First-principles data

| compound | space group | case | functional | remark | result | measured |
|---|---|---|---|---|---|---|
| zircon scandium vanadate | - | Pd_{V}, site fraction 1/8 | mTASK | - | net spin moment of the cell 1 μB; largest spin moment on one atom 0.367 μB | - |
| ZrSe3 | P21/m | - | r2SCAN | - | band edge's slope at 300 K (conduction edge at a fixed lattice) -0.13 meV/K; band edge's zero point shift (conduction edge at a fixed lattice) -45 meV; band edge's shift at 300 K (conduction edge at a fixed lattice) -61 meV | - |
| C10H14MnO12 | C2/c, monoclinic | - | r²SCAN+U+rVV10 shifted to the HSE06 gap | - | refractive index at 589 nm (nearly perpendicular to the bc plane) 1.50; refractive index at 589 nm (along b) 1.90; refractive index at 589 nm (at 10° from c) 1.92 | - |
| ordered FeRh3Al0.5Ga1.5 | I4mm, tetragonal | - | r2SCAN | - | formation energy -0.65 eV/atom | - |
| Ba2MgCrO6 | Fm-3m | - | HSE06 | - | lowest optical phonon at the zone centre (negative if imaginary) 127.8 cm⁻¹ | - |
| La2(CN2)NBr | Cmmm, orthorhombic | - | r2SCAN | - | mean Bader charge (La) 1.97 e; mean Bader charge (C) 1.76 e; mean Bader charge (N) -1.65 e; mean Bader charge (Br) -0.76 e | - |
| CaMn3Ge | P6/mmm | - | r2SCAN | - | density 4.43 g/cm³; energy above competing phases 369 meV/atom; cohesive energy 3.13 eV/atom; states at Fermi level 0.40 per eV per atom | - |
| CuIn5Se8 | P-42m | - | r²SCAN+rVV10 | - | energy above hull 1 meV/atom; cohesive energy 3.42 eV/atom; density 5.48 g/cm³ | - |
| Sr2InNbO6 | P2_1/c, monoclinic | V_{O}, reduced coordinates (0.26, 0.73, 0.46), position 4e | HSE06 | further charges may be stable | transition level above valence band (+2/0) 3.20 eV; transition level below conduction band (+2/0) 2.07 eV; transition level above valence band (0/-1) 4.38 eV; transition level below conduction band (0/-1) 0.90 eV | - |
| SnMoTe4 | - | atomically thin sheet | optB86b-vdW | - | calculated band gap 0.00 eV | - |
| 4H-SiC covered by amorphous Ti0.9Mg0.1O1.9 | - | - | r²SCAN with hybrid band edges | a learned potential made the glass; this method failed a lab check: barrier for electrons | electron barrier -0.437 eV | - |
| Cu2S (100) (P4_32_12)/MoO3 (100) (Pnma) junction | - | - | r²SCAN+rVV10 | - | work of separation 0.47 J/m²; shortest distance across 1.92 Å; interface dipole -1.45 eV | - |
| calcium pyrotantalate | Cmcm, orthorhombic | - | r²SCAN shifted to the HSE06 gap | - | onset of direct absorption at 1 per μm 5.17 eV; calculated onset above band gap 0.74 eV; onset of direct absorption at 10 per μm 5.54 eV; direct absorption at 589 nm 0.00 per μm; efficiency of an ideal solar cell 0.5 μm thick by direct absorption 0.0 % | - |
| BaMgH3Br | Pnma, orthorhombic | (110) surface | r2SCAN | - | surface energy 0.36 J/m2 | - |
| Cu7Ge | Fm-3m, cubic | - | PET-OMAD-S (machine-learned potential) | without LO-TO splitting | highest zone-center phonon frequency 243 cm-1 | - |
| TaPd14Cu | P4/mmm, tetragonal | - | r²SCAN+SOC | - | density of states within about 0.4 eV of the Fermi level 0.945 states/eV per atom | - |
| KEuSiS4 | P2_1, monoclinic | - | r²SCANh | - | lattice constant a 6.539 Å; lattice constant b 6.702 Å; lattice constant c 8.591 Å; cell angle β 107.25 degrees | - |
| ScNiCuGa | F-43m, cubic | - | r2SCAN | - | unscreened plasma energy of free electrons 4.71 eV; lowest plasmon 14.76 eV; plasmonic quality −ε1/ε2 at 633 nm 0.25; sunlight absorbed by an opaque piece 42 %; daylight through a 10 nm film 36 %; mean interband ε2 from 800 to 2500 nm 33 | - |
| Hf3NbO | Pm-3m | - | r2SCAN | - | interband ε2 (3 eV) 13; interband ε2 (5 eV) 6.6 | - |
| C24H27N3O8SZn | P1 | - | r²SCAN+rVV10 | - | bulk over shear modulus 2.39; longitudinal sound speed 4.21 km/s; transverse sound speed 2.18 km/s; mean sound speed 2.44 km/s; Debye temperature 348 K; minimum lattice thermal conductivity 1.1 W/(m K) | - |
| ordered Hf0.75Zr0.25Se0.75Te1.25 | P3m1, trigonal | Hf_{i} (q = 0), 48-atom supercell | rVV10 | - | density of states within about 0.4 eV of the Fermi level 0.348 states/eV per atom | - |
| Sc2Co3Ga4 | Fmmm, orthorhombic | - | r2SCAN | - | quadrupole coupling size (Ga) 29.9 MHz; highest NQR line (Ga) 16.4 MHz | - |
| Pt3AgZn6 | P2_1/m, monoclinic | - | r2SCAN | - | states at the Fermi level per eV per atom of its element (Pt 5d) 0.24; states at the Fermi level per eV per atom of its element (Ag 4d) 0.054; states at the Fermi level per eV per atom of its element (Zn 3d) 0.007 | - |
| Ag3Sn4 | C2/m, monoclinic | (001) surface, 16.6 Å thick layer | HLE17 | doubtful | density of states within about 0.2 eV of the Fermi level 0.397 states/eV per atom | - |
| SrAu2S2 | I4_1/amd, tetragonal | Au_{i} | r²SCAN+rVV10 with HSE06 band edges | - | transition level above valence band (+1/0) 1.67 eV; transition level below conduction band (+1/0) 0.76 eV; transition level above valence band (0/-1) 1.97 eV; transition level below conduction band (0/-1) 0.46 eV; transition level above valence band (-1/-2) 2.28 eV; transition level below conduction band (-1/-2) 0.15 eV | - |
| Zr5FeSb3 | P6_3/mcm, hexagonal | - | r2SCAN | - | elastic constant (C11) 220 GPa; elastic constant (C12) 83.6 GPa; elastic constant (C13) 58.3 GPa; elastic constant (C33) 236 GPa; elastic constant (C44) 59.8 GPa | - |
| cadmium silicon phosphide chalcopyrite | - | r2SCAN-optimized structure | PBE0 | - | calculated band gap 2.66 eV | band gap 2.2 eV (chalcopyrite, 298 K) |
| zircon-type BVO | - | under biaxial strain of -2.4% in the (001) plane | PBE0 | - | calculated smallest direct gap 4.182 eV | - |
| Na3Ca2NpSe6 | C2/m, monoclinic | - | r²SCAN+rVV10 shifted to the HSE06 gap | - | refractive index at long wavelengths 2.51; electronic permittivity 6.32; refractive index at 589 nm 2.81; birefringence at long wavelengths 0.154; birefringence at 589 nm 0.400; onset of direct absorption at 1 per μm 1.44 eV | - |
| V5Mo2Cr2 | P-1, triclinic | - | r2SCAN | - | mean Bader basin volume (V) 12.0 Å³; mean Bader basin volume (Mo) 17.2 Å³; mean Bader basin volume (Cr) 13.5 Å³ | - |
| Zn3Te2Se | Cc, monoclinic | Se_{Zn}, crystallographic site 4a located at 0.03, 0.42, 0.02 | r²SCAN+rVV10 with HSE06 band edges | further charges may be stable | zero phonon line (hole capture at charge -2) 1.31 eV; relaxation energy (hole capture at charge -2) 0.53 eV; mean phonon energy (hole capture at charge -2) 8 meV; lower bound on the Huang Rhys factor (hole capture at charge -2) 69.4; classical barrier to nonradiative capture (hole capture at charge -2) 0.29 eV; emission peak if radiative (hole capture at charge -2) 0.78 eV | - |
| C6H4B2O4 | Pbca, orthorhombic | - | r²SCAN+rVV10 | - | hole mass (along b) 11 m_e; hole mass (along a) 31 m_e | - |